Computed values

At the r²SCAN level, Zn2GeSiN4 (space group No. 6) shows a unit cell volume of 88.34 Å³ and a number of formula units Z of 1.

According to r²SCAN, OsGe (space group No. 198) has a unit cell volume (Z = 4) of 118.0 Å³.

According to r²SCAN, Ba3Ta6Si4O26 (space group No. 189) has a unit cell volume (39 atoms) of 546.8 Å³.

At the r²SCAN level, Ir4ZnAl3 (space group Pmmm) shows a unit cell volume (Z = 1) of 107.3 Å³.

At the r²SCAN level, Bi3AsO6 (space group No. 15) shows a unit cell volume of 1328 Å³, a number of atoms in the cell of 80 and a volume per atom of 16.60 Å³.

According to r²SCAN, β-AgCuS has a unit cell volume of 220.2 Å³ and a number of formula units Z of 4.

At the GGA-PBEsol level, In2NP (space group No. 156) shows a unit cell volume (Z = 1) of 80.54 Å³.

At the GGA-PBEsol level, NbTa5C6 (space group No. 164) shows a unit cell volume (12 atoms) of 131.7 Å³ and a volume per atom of 10.97 Å³.